Task: estimate the DFT (r2SCAN) result for Li2CdSiO4 in Pmn2_1, No. 31.
Answer: crystal density 4.15 g/cm³, energy relative to competing phases -26 meV/atom and cohesive energy 4.92 eV per atom

Q: What does r²SCAN+D4 give for Ti2Nb2S5 in R3m?
A: The crystal density is 4.95 g/cm³, the energy relative to competing phases is 66 meV/atom and the density of states at the Fermi energy is 0.35 per eV per atom.

In experiments on ZrO2 (P21/c), the cohesive energy is 7.59 eV per atom (atomization enthalpy at 298 K, from measured heats, thermochemical cycle). In experiments on ZrO2 (phase not stated), the density is 6.1 g/cm³ (ceramic, approximate value).
Q: What does r²SCAN+rVV10 give for orthorhombic-I zirconia in Pbca, No. 61?
A: The crystal density is 6.08 g/cm³, the energy relative to competing phases is 7 meV/atom and the cohesive energy is 7.69 eV per atom.

As measured, As2O3 (amorphous) has a density of 3738 kg/m³ (298 K).
Task: estimate the r²SCAN+D4 result for arsenic trioxide (As2O3) in P-1, No. 2.
Answer: crystal density 3.81 g/cm³

Task: estimate the DFT (r2SCAN) result for PrNi2Bi2 in P4/nmm, No. 129.
Answer: crystal density 10.32 g/cm³, energy relative to competing phases 117 meV/atom and density of states at the Fermi energy 0.43 per eV per atom

In experiments on CuAlSe2 (I-42d), the density is 4.7 g/cm³ (chalcopyrite) and a = 5.617, c = 10.92 Å (chalcopyrite, 298 K).
Q: What does DFT (PBEsol) give for chalcopyrite copper aluminum diselenide in I-42d, No. 122?
A: The crystal density is 4.834 g/cm³, the average nearest-neighbor distance is 2.398 Å, the cell parameter a is 5.562 Å, the c-axis lattice parameter is 11.04 Å and the mean Al–neighbor distance (4 nearest neighbors) is 2.410 Å.

Q: What does r²SCAN+rVV10 give for Li2Si5O11 in Aem2, No. 39?
A: The crystal density is 2.48 g/cm³, the energy relative to competing phases is 14 meV/atom and the cohesive energy is 6.20 eV per atom.

Q: What does r²SCAN+rVV10 give for Sr4Cd3Se7 in R3, No. 146?
A: The crystal density is 5.41 g/cm³, the energy relative to competing phases is 81 meV/atom and the cohesive energy is 3.79 eV per atom.

Q: What does DFT (r2SCAN) give for ReB in Cmcm, No. 63?
A: The crystal density is 16.29 g/cm³, the cohesive energy is 6.95 eV per atom and the density of states at the Fermi energy is 0.43 per eV per atom.

Task: estimate the DFT (r2SCAN) result for Ba4Fe3SnO12 in Im-3, No. 204.
Answer: crystal density 6.62 g/cm³, energy relative to competing phases 58 meV/atom, cohesive energy 5.23 eV per atom and density of states at the Fermi energy 0.06 per eV per atom

Q: What does DFT (r2SCAN) give for lithium orthoborate (Li3BO3) in P-1, No. 2?
A: The crystal density is 2.04 g/cm³, the energy relative to competing phases is 29 meV/atom and the cohesive energy is 5.17 eV per atom.

Q: What does r²SCAN+rVV10 give for YTe5 in Cmcm?
A: The crystal density is 5.60 g/cm³, the energy relative to competing phases is 102 meV/atom, the cohesive energy is 3.43 eV per atom and the density of states at the Fermi energy is 0.28 per eV per atom.

Q: What does DFT (r2SCAN) give for YScAl in Pnma, No. 62?
A: The crystal density is 3.70 g/cm³, the energy relative to competing phases is 20 meV/atom, the cohesive energy is 4.25 eV per atom and the density of states at the Fermi energy is 0.87 per eV per atom.

Measurements on Tl2Te3 (monoclinic, Cc) find a density of 7.988 g/cm³ (X-ray density, X-ray diffraction).
Q: What does DFT (r2SCAN) give for dithallium tritelluride (Tl2Te3) in Pnma, No. 62?
A: The crystal density is 7.33 g/cm³ and the cohesive energy is 2.41 eV per atom.

Q: What does DFT (r2SCAN) give for CaMnGe in P-62m, No. 189?
A: The crystal density is 4.42 g/cm³, the energy relative to competing phases is 101 meV/atom, the cohesive energy is 3.58 eV per atom and the density of states at the Fermi energy is 0.07 per eV per atom.

Task: estimate the DFT (r2SCAN) result for BaCa2(O2)3 in P6_3/mcm, No. 193.
Answer: crystal density 3.68 g/cm³, energy relative to competing phases 150 meV/atom and cohesive energy 4.57 eV per atom